First-principles data

compound & symmetry & method & bulk modulus [GPa] \\
\hline
CuAg2Au & I4/mmm & DFT-r2SCAN & 125 \\
hexagonal Ti$_4$SbAsN$_2$ & P$\bar{6}$m2 & DFT-r2SCAN & 172 \\
orthorhombic scandium iridium oxide (Sc$_3$IrO) & Cmcm & r2SCAN+rVV10 & 136 \\
BaCu4S4 & I4/m & DFT-r2SCAN & 77 \\
KOCN & R3m & DFT-r2SCAN & 19 \\
tetragonal cobalt ruthenium phosphide (CoRuP) & P4/nmm & DFT-r2SCAN & 246 \\
Heusler ScAu$_2$Al & - & DFT-r2SCAN & 129 \\
orthorhombic HfMg$_5$ intermetallic & Cmmm & DFT-PBEsol & 48 \\